r2SCAN+rVV10 gives Ge<sub>0.13</sub>Te<sub>0.87</sub> glass (remark: a learned potential made the glass) a lattice vibrational entropy at room temperature of 6.05 k_B per atom and a zero-point energy (ZPE) of 17.8 meV per atom.
r2SCAN+rVV10 predicts that Ge<sub>0.4</sub>Te<sub>0.37</sub>Se<sub>0.23</sub> glass (remark: a learned potential made the glass) has a lattice vibrational entropy at room temperature of 5.29 k_B per atom and a zero-point energy (ZPE) of 23.0 meV per atom.
r2SCAN+rVV10 gives Sc<sub>0.49</sub>Zr<sub>0.3</sub>Hf<sub>0.21</sub>O<sub>1.755</sub> glass (remark: a learned potential made the glass) a lattice vibrational entropy at room temperature of 2.26 k_B per atom and a zero-point energy (ZPE) of 67.9 meV per atom.
r2SCAN predicts that glassy Ni–Pd (80 at.% Ni and 20 at.% Pd) (remark: a learned potential made the glass) has a lattice vibrational entropy at room temperature of 3.90 k_B per atom and a zero-point energy (ZPE) of 33.2 meV per atom.
r2SCAN+rVV10 gives Hf<sub>0.74</sub>Al<sub>0.19</sub>Si<sub>0.07</sub>O<sub>1.905</sub> glass (remark: a learned potential made the glass) a lattice vibrational entropy at room temperature of 2.24 k_B per atom and a zero-point energy (ZPE) of 74.1 meV per atom.
r2SCAN gives amorphous Fe57Co30Ta13 (remark: a learned potential made the glass; some cells are partly ordered) a lattice vibrational entropy at room temperature of 3.72 k_B per atom and a zero-point energy (ZPE) of 34.9 meV per atom.
r2SCAN+rVV10 predicts that Ge<sub>0.08</sub>Si<sub>0.12</sub>Te<sub>0.8</sub> glass (remark: a learned potential made the glass) has a lattice vibrational entropy at room temperature of 5.65 k_B per atom and a zero-point energy (ZPE) of 22.5 meV per atom.
r2SCAN+rVV10 predicts that melt-quenched amorphous 88Ta2O5·12La2O3 (remark: a learned potential made the glass) has a lattice vibrational entropy at room temperature of 2.54 k_B per atom and a zero-point energy (ZPE) of 69.8 meV per atom.
r2SCAN+rVV10 predicts that Si<sub>0.51</sub>Mg<sub>0.49</sub>O<sub>1.51</sub> glass (remark: a learned potential made the glass) has a lattice vibrational entropy at room temperature of 1.78 k_B per atom and a zero-point energy (ZPE) of 91.8 meV per atom.
r2SCAN+rVV10 predicts that Si-N-H glass (31 at.% N and 26 at.% H, balance Si, 2.495 g/cc) (remark: a learned potential made the glass) has a lattice vibrational entropy at room temperature of 1.29 k_B per atom and a zero-point energy (ZPE) of 133 meV per atom.
r2SCAN+rVV10 gives In<sub>0.14</sub>Ga<sub>0.08</sub>Te<sub>0.73</sub>Se<sub>0.05</sub> glass (remark: a learned potential made the glass) a lattice vibrational entropy at room temperature of 5.87 k_B per atom and a zero-point energy (ZPE) of 18.5 meV per atom.
r2SCAN+rVV10 predicts that Si<sub>3</sub>N<sub>4</sub>–AlN glass (38.7 mol% Si<sub>3</sub>N<sub>4</sub>, 61.3 mol% AlN) (remark: a learned potential made the glass) has a lattice vibrational entropy at room temperature of 1.26 k_B per atom and a zero-point energy (ZPE) of 106 meV per atom.
r2SCAN+rVV10 predicts that amorphous Hf67Zr20Si13 oxide (remark: a learned potential made the glass) has a lattice vibrational entropy at room temperature of 2.30 k_B per atom and a zero-point energy (ZPE) of 72.5 meV per atom.
r2SCAN gives glassy Co<sub>0.74</sub>Ta<sub>0.1</sub>Si<sub>0.16</sub> (remark: a learned potential made the glass; some cells are partly ordered) a lattice vibrational entropy at room temperature of 3.49 k_B per atom and a zero-point energy (ZPE) of 39.1 meV per atom.
r2SCAN+rVV10 predicts that Si<sub>0.57</sub>Ca<sub>0.43</sub>O<sub>1.57</sub> glass (remark: a learned potential made the glass) has a lattice vibrational entropy at room temperature of 2.04 k_B per atom and a zero-point energy (ZPE) of 87.7 meV per atom.
r2SCAN+rVV10 gives In<sub>2</sub>O<sub>3</sub>–SnO<sub>2</sub>–ZnO glass (69.1 mol% In<sub>2</sub>O<sub>3</sub>, 14.1 mol% SnO<sub>2</sub>, 16.7 mol% ZnO) (remark: a learned potential made the glass) a lattice vibrational entropy at room temperature of 2.69 k_B per atom and a zero-point energy (ZPE) of 60.2 meV per atom.
r2SCAN+rVV10 predicts that SiMgO<sub>x</sub>N<sub>y</sub> glass (Si:Mg = 84:16, O:N = 70:30) (remark: a learned potential made the glass) has a lattice vibrational entropy at room temperature of 1.53 k_B per atom and a zero-point energy (ZPE) of 103 meV per atom.
r2SCAN+rVV10 predicts that amorphous Zr54Hf27Al19 oxide (remark: a learned potential made the glass) has a lattice vibrational entropy at room temperature of 2.20 k_B per atom and a zero-point energy (ZPE) of 71.6 meV per atom.
r2SCAN+rVV10 gives Ge<sub>0.36</sub>Sb<sub>0.26</sub>Se<sub>0.38</sub> glass (remark: a learned potential made the glass) a lattice vibrational entropy at room temperature of 5.02 k_B per atom and a zero-point energy (ZPE) of 24.8 meV per atom.
r2SCAN+rVV10 predicts that Ga<sub>0.17</sub>Ge<sub>0.45</sub>Te<sub>0.12</sub>Se<sub>0.26</sub> glass (remark: a learned potential made the glass) has a lattice vibrational entropy at room temperature of 4.65 k_B per atom and a zero-point energy (ZPE) of 27.5 meV per atom.
r2SCAN gives glassy Zr<sub>0.51</sub>Ti<sub>0.16</sub>Si<sub>0.28</sub>P<sub>0.05</sub> (remark: a learned potential made the glass) a lattice vibrational entropy at room temperature of 3.57 k_B per atom and a zero-point energy (ZPE) of 38.0 meV per atom.
r2SCAN+rVV10 gives amorphous Sb8Se92 (remark: a learned potential made the glass) a lattice vibrational entropy at room temperature of 5.44 k_B per atom and a zero-point energy (ZPE) of 23.4 meV per atom.
r2SCAN+rVV10 predicts that Zn<sub>0.57</sub>Mg<sub>0.2</sub>Ga<sub>0.14</sub>Al<sub>0.09</sub>O<sub>1.115</sub> glass (remark: a learned potential made the glass) has a lattice vibrational entropy at room temperature of 2.48 k_B per atom and a zero-point energy (ZPE) of 65.8 meV per atom.
r2SCAN+rVV10 gives Ti<sub>0.37</sub>Si<sub>0.33</sub>Nb<sub>0.3</sub>O<sub>2.15</sub> glass (remark: a learned potential made the glass) a lattice vibrational entropy at room temperature of 2.06 k_B per atom and a zero-point energy (ZPE) of 83.4 meV per atom.
r2SCAN+rVV10 gives Sn<sub>0.67</sub>Ga<sub>0.19</sub>Zn<sub>0.14</sub>O<sub>1.765</sub> glass (remark: a learned potential made the glass) a lattice vibrational entropy at room temperature of 2.38 k_B per atom and a zero-point energy (ZPE) of 68.2 meV per atom.
r2SCAN+rVV10 predicts that Sn<sub>0.42</sub>Zn<sub>0.27</sub>Al<sub>0.25</sub>Ga<sub>0.06</sub>O<sub>1.575</sub> glass (remark: a learned potential made the glass) has a lattice vibrational entropy at room temperature of 2.26 k_B per atom and a zero-point energy (ZPE) of 72.0 meV per atom.
r2SCAN+rVV10 predicts that amorphous Si90Ca10 oxide (remark: a learned potential made the glass; the cells have voids) has a lattice vibrational entropy at room temperature of 1.77 k_B per atom and a zero-point energy (ZPE) of 101 meV per atom.
r2SCAN+rVV10 predicts that In<sub>0.12</sub>Ge<sub>0.38</sub>Te<sub>0.5</sub> glass (remark: a learned potential made the glass) has a lattice vibrational entropy at room temperature of 5.56 k_B per atom and a zero-point energy (ZPE) of 20.3 meV per atom.
r2SCAN+rVV10 predicts that Ta<sub>0.62</sub>La<sub>0.38</sub>O<sub>2.12</sub> glass (remark: a learned potential made the glass) has a lattice vibrational entropy at room temperature of 2.66 k_B per atom and a zero-point energy (ZPE) of 65.5 meV per atom.
r2SCAN+rVV10 predicts that As<sub>0.17</sub>Te<sub>0.83</sub> glass (remark: a learned potential made the glass) has a lattice vibrational entropy at room temperature of 6.05 k_B per atom and a zero-point energy (ZPE) of 17.7 meV per atom.
r2SCAN+rVV10 predicts that Ag<sub>0.17</sub>Ge<sub>0.47</sub>Te<sub>0.31</sub>Se<sub>0.05</sub> glass (remark: a learned potential made the glass) has a lattice vibrational entropy at room temperature of 5.30 k_B per atom and a zero-point energy (ZPE) of 22.3 meV per atom.
r2SCAN predicts that amorphous Co68B32 (remark: a learned potential made the glass) has a lattice vibrational entropy at room temperature of 2.67 k_B per atom and a zero-point energy (ZPE) of 56.9 meV per atom.